{"formula": "rutile SnO2", "case": "under 8 GPa pressure", "xc": "GLLB-SC", "directionally averaged hole effective mass (harmonic mean) [mₑ]": 1.701}
{"formula": "MgRh2O4", "sg": "No. 227", "case": "with the lattice vectors of MgAl2O4", "xc": "GLLB-SC", "remark": "doubtful", "directionally averaged hole effective mass (harmonic mean) [mₑ]": 4.398}
{"formula": "AlB5P6", "sg": "No. 8", "case": "under uniaxial strain of -1.6% in the [100] direction", "xc": "GFN1-xTB (tight binding)", "directionally averaged hole effective mass (harmonic mean) [mₑ]": 0.234, "energy difference ΔE with respect to the unstrained lattice [meV/atom]": 2.569, "uniaxial normal stress (compression negative) [GPa]": -3.831}
{"formula": "cubic diamond (C)", "case": "-1.6% isotropic strain within the (001) plane", "observed": "unstrained C (diamond, Fd-3m): hole mass = 1.1 m_e (300 K)", "xc": "DFT (PBE)", "directionally averaged hole effective mass (harmonic mean) [mₑ]": 0.337, "energy difference ΔE with respect to the unstrained lattice [meV/atom]": 10.78, "average of the two in-plane principal stresses (tension taken as positive) [GPa]": -19.40}
{"formula": "GeSi5C6", "sg": "P31m", "case": "+0.5% biaxial strain in the (10-10) plane", "xc": "DFT (PBE)", "directionally averaged hole effective mass (harmonic mean) [mₑ]": 0.645, "energy difference ΔE with respect to the unstrained lattice [meV/atom]": 0.658, "average of the two in-plane principal stresses (tension taken as positive) [GPa]": 2.586}
{"formula": "BaTiCO", "sg": "No. 156", "xc": "PW91", "directionally averaged hole effective mass (harmonic mean) [mₑ]": 1.907}
{"formula": "CaCdZn2Br8", "sg": "No. 2", "xc": "RPBE+D3", "remark": "doubtful", "directionally averaged hole effective mass (harmonic mean) [mₑ]": 2.147}
{"formula": "MgHgZnTe3", "sg": "P3m1", "xc": "PBE+D3", "directionally averaged hole effective mass (harmonic mean) [mₑ]": 0.096}
{"formula": "KLaMg2O4", "sg": "No. 123", "case": "+1.5% isotropic strain within the (001) plane", "xc": "DFT (PBEsol)", "remark": "doubtful", "directionally averaged hole effective mass (harmonic mean) [mₑ]": 1.591}
{"formula": "rhombohedral perovskite KNbO3", "case": "-0.75% isotropic strain within the (0001) plane", "xc": "RPBE", "remark": "doubtful", "directionally averaged hole effective mass (harmonic mean) [mₑ]": 1.807}
{"formula": "antifluorite Rb2Te", "sg": "Fm-3m", "xc": "DFT (r2SCAN)", "remark": "doubtful", "directionally averaged hole effective mass (harmonic mean) [mₑ]": 2.495}
{"formula": "zincite (ZnO)", "observed": "hole mass = 0.59 m_e (overall value)", "xc": "DFT (PBE)", "directionally averaged hole effective mass (harmonic mean) [mₑ]": 0.398}
{"formula": "ScInN2", "sg": "P4/mmm", "case": "1 + 1 superlattice", "xc": "DFT (LDA)", "remark": "doubtful", "directionally averaged hole effective mass (harmonic mean) [mₑ]": 0.502}
{"formula": "Cs4BiNbBr12", "sg": "R-3m", "xc": "DFT (PBEsol)", "directionally averaged hole effective mass (harmonic mean) [mₑ]": 2.563}
{"formula": "AlBNAs", "sg": "No. 160", "xc": "r²SCAN+D3(BJ)", "directionally averaged hole effective mass (harmonic mean) [mₑ]": 0.295}
{"formula": "CaMg2Sb2", "sg": "No. 164", "case": "-0.5% isotropic strain within the (0001) plane", "xc": "DFT (PBEsol)", "directionally averaged hole effective mass (harmonic mean) [mₑ]": 0.210, "energy difference ΔE with respect to the unstrained lattice [meV/atom]": 0.446, "average of the two in-plane principal stresses (tension taken as positive) [GPa]": -0.495}